Calculated properties

With r2SCAN with spin–orbit coupling, we obtain for MnNi2 (space group Pnma) a total spin magnetisation (μ₀M_spin) of 1.70 T. Calculations on a substitutional N impurity at the Se site in In$_2$TeSe$_2$ (space group I4$_1$md, No. 109) (defect formation energy minimized over growth conditions) with r2SCAN+rVV10 with HSE06 band edges yield a formation energy with the Fermi level at midgap of 2.85 eV. Calculations on SrYZn$_2$Ga$_2$ (space group P$\bar{3}$m1, No. 164) with HSE03 yield an electronic density of states near the Fermi level (within about 0.2 eV) of 0.338 states/eV per atom. With LDA (VWN), we obtain for Ru$_9$Ni (space group P$\bar{6}$m2, No. 187) (under biaxial strain of -3.6% in the (0001) plane) (remark: doubtful: the k-mesh, or the interpolation on it, may be too coarse) an electronic density of states near the Fermi level (within about 0.2 eV) of 0.880 states/eV per atom.